Simulation summary

ScFe2Al4 (No. 139) was studied in revTPSS (remark: the magnetic order is undecided), where its total magnetic moment equals 3.24 μB per formula unit.
Within GGA-PBEsol, Fe4CoPd3 (No. 123) (remark: another spin order may be lower) is found to have a total magnetic moment of 14.08 μB per formula unit.
FeB-type titanium monoboride was studied in r²SCAN, where its total magnetic moment equals 0.00 μB per formula unit.
KCeSe4 (No. 125) was studied in EV93 (remark: other calculations of this phase find no net moment), where its total magnetic moment equals 1.00 μB per formula unit.
FrCs3Cl4 (Pm-3m) was studied in r2SCAN+rVV10, where its total magnetic moment equals 0.00 μB per formula unit.
Within BLYP, MnFeNiGa (F-43m) is found to have a total magnetic moment of 4.05 μB per formula unit.
Sc3HgN (No. 221) was studied in r²SCAN, where its total magnetic moment equals 0.00 μB per formula unit.
Ca2Pt9Ge3 (No. 15) was studied in r²SCAN, where its total magnetic moment equals 0.00 μB per formula unit.
Within r²SCAN, Co23Rh24PdAs24 (No. 6) (remark: the magnetic order is undecided) is found to have a total magnetic moment of 18.90 μB per formula unit.
Within r²SCAN, monoclinic lithium zirconate is found to have a total magnetic moment of 0.00 μB per formula unit.
Within r2SCAN+U, KCu4F8 (No. 12) is found to have a total magnetic moment of 3.00 μB per formula unit.
Within r2SCAN+rVV10, CaAgN (No. 139) is found to have a total magnetic moment of 0.00 μB per formula unit.
MnPdNi4 (No. 99) was studied in GGA-PBEsol (remark: another spin order may be lower), where its total magnetic moment equals 6.30 μB per formula unit.
Within HSE, Ruddlesden-Popper Sr3Fe2O6 (I4/mmm) is found to have a total magnetic moment of 0.00 μB per formula unit.
Within r²SCAN, CdZnAlAsSe2 (No. 3) is found to have a total magnetic moment of 0.00 μB per formula unit.
Within PBE0, Sr16Hf7VO32 (P2/m) (remark: the magnetic order is undecided) is found to have a total magnetic moment of 1.00 μB per formula unit.